Calculated properties

r²SCAN+rVV10 run on glassy Ta₁₂.₆Al₁₂Ti₈.₆O₆₆.₈ (remark: a learned potential made the glass) finished: electronic dielectric constant = 3.98, static dielectric constant = 15.8
DFT-r2SCAN run on CoFeIr [I4mm] finished: E_f = -0.1 eV/atom
DFT-r2SCAN run on zinc orthostannate [Cmmm] finished: ratio of bulk modulus to shear modulus = 2.96, longitudinal wave velocity = 6.21 km s⁻¹, shear wave velocity = 3.00 km s⁻¹, average sound velocity = 3.37 km s⁻¹, Debye characteristic temperature = 442 K, κph,min = 1.3 W/(m·K)
DFT-r2SCAN run on Sc6AsS3 [P21/m], neutral S vacancy, S-rich finished: defect formation enthalpy ΔHf = 4.5 eV
r²SCAN+rVV10 run on InZr₃(201) surface [P4/mmm] finished: surface energy per unit area = 1.9 J m⁻²
HSE06 with spin–orbit coupling run on Mg₂S₃Zn [Cc], holes in the valence band finished: thermoelectric power (TEP) at 600 K with doping of 1e+18 per cubic centimetre = 743 uV/K, thermoelectric power (TEP) at 600 K with doping of 1e+19 per cubic centimetre = 544 uV/K, thermoelectric power (TEP) at 600 K with doping of 1e+20 per cubic centimetre = 348 uV/K, thermoelectric power (TEP) at 600 K with doping of 1e+21 per cubic centimetre = 164 uV/K
DFT-r2SCAN run on Lu4S2TeSeH4 [C2/m] finished: lowest optical phonon frequency at Γ (imaginary shown as negative) = 80.46 1/cm, average ε∞ = 8.191, isotropically averaged refractive index n(λ → ∞) = 2.862
DFT-r2SCAN run on CFeNiY₂ [P4/mmm] finished: real relative permittivity (n² − k²) at 633 nm = 2.8, imaginary part of the dielectric function at 633 nm = 17
DFT-r2SCAN run on GaRhRuTi [F4̄3m] finished: average phonon frequency = 202 1/cm, Debye temperature θD from the average phonon frequency = 387 K, largest frequency gap in the phonon band structure = 0 1/cm, zero-point energy (ZPE) = 37.5 meV per atom, isochoric specific heat capacity (298 K) = 0.286 J/g·K
DFT-HSE06 run on O₆ScV₃ [R3] finished: magnetic moment per atom = 0.6 μ_B/atom
r²SCAN+rVV10 shifted to the HSE06 gap run on PaPm₃Rb₃S₈ [R3̄m] finished: long-wavelength index of refraction = 2.09, electronic dielectric constant = 4.37, index of refraction at 589 nm = 2.12, double refraction at long wavelengths = 0.144, double refraction for 589 nm light = 0.153, E_onset (direct absorption, α = 1/μm) = 1.96 eV
DFT-r2SCAN run on lacroixite (AlFNaO₄P) finished: u_rms(P) along a at 298 K = 0.056 angstrom, rms vibrational amplitude of P in the b direction at 298 K = 0.053 angstrom, rms vibrational amplitude of phosphorus in the c direction at 298 K = 0.063 angstrom, u_rms(O) along a at 298 K = 0.073 angstrom, rms vibrational amplitude of O in the b direction at 298 K = 0.072 angstrom, rms vibrational amplitude of oxygen in the c direction at 298 K = 0.084 angstrom